First-principles data

GaPSe4 (space group P-42c) / r2SCAN+rVV10 / V/N: 28 Å³/atom